Task: estimate the DFT-HSE06 result for As1 Be2 P3 Si2 [Pm, no. 6].
Answer: unit cell volume 136.6 Å³ and number of formula units Z 1

Task: estimate the DFT-r2SCAN result for Pb1 Se2 Sn1 [R-3m, no. 166].
Answer: unit cell volume (hexagonal axes) 341.0 Å³ and number of formula units Z 3

Q: What does DFT-r2SCAN give for uranium monosilicide (USi) [Pnma, no. 62]?
A: The unit cell volume is 176.5 Å³, the number of formula units Z is 4 and the volume per atom is 22.06 Å³.

Q: What does PET-OMat-S (machine-learned potential) give for HgSnAsSb [R3m]?
A: The unit cell volume (hexagonal axes, Z = 3) is 398.2 Å³.

Task: estimate the r2SCAN+SOC result for Cu1 Ti3 [Pm-3n, no. 223].
Answer: unit cell volume 122.8 Å³ and number of formula units Z 2

Q: What does r2SCAN+rVV10 give for tellurium hexafluoride (TeF6) [R-3, no. 148]?
A: The unit cell volume (hexagonal axes) is 288.3 Å³ and the number of atoms in the cell is 21.

Task: estimate the DFT-r2SCAN result for Br2 C2 N2 S1 [P2_1/m, no. 11].
Answer: unit cell volume (Z = 2) 326.9 Å³

Task: estimate the PBE+U result for h-yttrium manganite [P6_3cm, no. 185].
Answer: unit cell volume 386.1 Å³ and number of formula units Z 6